{"compound": "VMgRb2F6", "space_group": "No. 225", "method": "r2SCAN+U", "asymptotic Curie temperature [K]": -0.80}
{"compound": "LaBN2", "space_group": "No. 2", "method": "an optimally tuned hybrid with spin-orbit coupling", "computed E_gap [eV]": 3.33}
{"compound": "HgCu2SiTeS3", "space_group": "No. 8", "system": "300 K", "method": "r2SCAN", "lattice thermal conductivity along the a axis [W/mK]": 0.97, "b-direction phonon thermal conductivity k_ph [W/mK]": 0.93, "lattice part of the thermal conductivity along c [W/mK]": 0.78}
{"compound": "ZnLa2RaS5", "space_group": "No. 140", "method": "r2SCAN+rVV10", "mean energy of the filled sulfur 3p states measured from the valence band edge [eV]": -1.95}
{"compound": "YRhF6", "space_group": "R-3", "method": "SevenNet-0 (machine-learned potential)", "softest optical mode frequency at q = 0 (negative if unstable) [cm⁻¹]": 101.2}
{"compound": "Zn2Au2Ba3Sb4", "space_group": "No. 164", "method": "r2SCAN+rVV10", "elastic constant C11 [GPa]": 106, "elastic constant C12 [GPa]": 39.7, "elastic constant C13 [GPa]": 26.1, "elastic constant C33 [GPa]": 71.3, "elastic constant C44 [GPa]": 18.8, "elastic constant C14 [GPa]": -5.7}
{"compound": "In6Ni6Sc", "space_group": "No. 71", "method": "r2SCAN", "avg. Bader charge (Sc) [e]": 1.50, "avg. Bader charge (Ni) [e]": -0.38, "avg. Bader charge (In) [e]": 0.13}
{"compound": "zinc-blende InN", "system": "Zr substituting for In, x_Zr = 6.25%", "method": "LDA", "computed HOMO-LUMO gap [eV]": 0.000}
{"compound": "RuZnLaBaO6", "space_group": "No. 82", "method": "r2SCAN", "energy offset ΔE to the next same-spin valence band [eV]": 0.01}
{"compound": "AlGaBaTe4", "space_group": "No. 125", "method": "r2SCAN+rVV10", "specific heat at constant volume at 298 K [J/g·K]": 0.224}
{"compound": "tetragonal PbTl3Br5", "method": "r2SCAN+rVV10 shifted to the HSE06 gap", "photon energy hν at the 1 per micron onset of direct absorption [eV]": 3.63, "computed offset of the absorption onset above the band gap [eV]": 0.13, "photon energy hν at the 10 per micron onset of direct absorption [eV]": 3.84, "linear absorption coefficient (direct transitions, 589 nm) [per μm]": 0.00, "ideal PCE at 0.5 μm absorber thickness (direct transitions only) [%]": 0.9}
{"compound": "ZrN(100) grown on Ba2ZnSb2(010)", "method": "r2SCAN+rVV10", "shortest nearest-neighbour distance across the interface [Å]": 3.15, "interfacial dipole [eV]": -0.44}